DFT results

When AlGaSe3 in Pmm2 (2 + 2 superlattice) is calculated with r2SCAN+D4, the formation energy is -0.8 eV/atom.
When C6H8N10 in #14 is calculated with r2SCAN+rVV10, the ΔE(VB1–VB2) is 0.00 eV.
When YCo2GeC in #63 is calculated with r²SCAN, the main component Vzz of the EFG tensor at Ge is 5.48 ×10²¹ V/m², the Ge quadrupolar asymmetry parameter ηQ is 0.24, the absolute value of the nuclear quadrupole coupling constant of germanium is 26.0 MHz, the highest Ge NQR frequency is 4.31 MHz, the main component Vzz of the EFG tensor at C is -2.99 ×10²¹ V/m² and the C quadrupolar asymmetry parameter ηQ is 0.50.
We ran r²SCAN on Sc2Pd3Al9 in #15 and found that its V/N is 16 Å³ per atom.
When Ca3Al2(SeO3)6 in #167 (temp. 300 K) is calculated with r²SCAN, the κL is 3.1 W/m-K, the isotope-pure lattice thermal conductivity (LTC) is 3.1 W/m-K, the lattice thermal conductivity at a grain size of 100 nm is 2.2 W/m-K, the thermal diffusivity α (lattice only) is 1.4 mm²/s, the CV per unit volume is 2.27 MJ/(m³ K) and the Cv-weighted anharmonic phonon linewidth as % of frequency is 1.8.
When TiAu4 in I4/m is calculated with r²SCAN (remark: The state that began with all its spins parallel has moments of quite other sizes, and lies 13 meV per spin above this order in r2SCAN, which is far less than in the model. So its spins don't follow the model, and none of these values can be relied on), the mean-field ordering temperature is 131 K, the Weiss constant θ is -155 K and the total magnon bandwidth W_mag is 145 meV.
When Mg5SeS4 in I4/mmm is calculated with r²SCAN, the ab-plane effective electron mass is 0.36 m₀ and the c-axis electron effective mass is 0.37 m₀.
We ran r2SCAN+rVV10 on Li2CuCl4 in #74 and found that its formation energy is -1.5 eV/atom.
We ran HSE06 on Fr2KMnF6 in #139 and found that its calculated band gap Eg is 3.6 eV.
We ran r2SCAN+rVV10 on glassy Hf0.51Zr0.29Lu0.12Si0.08O1.2N0.49 (remark: a learned potential made the glass; this method failed its lab check; its conductivities tend to be low) and found that its AF thermal conductivity at 100 K is 0.387 W/m-K, its AF thermal conductivity at 150 K is 0.533 W/m-K, its AF thermal conductivity at 200 K is 0.644 W/m-K, its AF thermal conductivity at 250 K is 0.724 W/m-K, its AF thermal conductivity at 400 K is 0.854 W/m-K and its AF thermal conductivity at 500 K is 0.895 W/m-K.
We ran r2SCAN+U on CaVP2O7 in #2 and found that its one-dimensional rms displacement of Ca atoms at 0 K is 0.052 Å, its one-dimensional rms displacement of V atoms at 0 K is 0.041 Å, its one-dimensional rms displacement of P atoms at 0 K is 0.040 Å and its one-dimensional rms displacement of O atoms at 0 K is 0.057 Å.
We ran r2SCAN+rVV10 on BaGaBi2 in #139 and found that its formation energy is -0.6 eV/atom.
We ran r2SCAN+U on NiFeInO4 in #7 and found that its calculated direct band gap is 1.26 eV.
When electrons in La4YN5 in I4 is calculated with HSE06 + SOC, the 300 K Seebeck coefficient when doped to 1e+18 carriers per cubic centimeter is -368 uV/K, the 300 K Seebeck coefficient when doped to 1e+19 carriers per cubic centimeter is -182 uV/K and the 300 K Seebeck coefficient when doped to 1e+20 carriers per cubic centimeter is -53 uV/K.
When PtGe13Si17P in #1 is calculated with r²SCAN, the DOS at the Fermi level (SOC included) is 0.15 per eV per atom.
We ran r²SCAN on LiInO2 in I41/amd and found that its shear modulus G is 61.4 GPa, its Young's modulus of elasticity is 155 GPa, its Poisson ratio (ν) is 0.26, its theoretical density is 5.86 g/cc, its bulk modulus of elasticity is 92.3 GPa and its elastic anisotropy (universal index) is 1.4.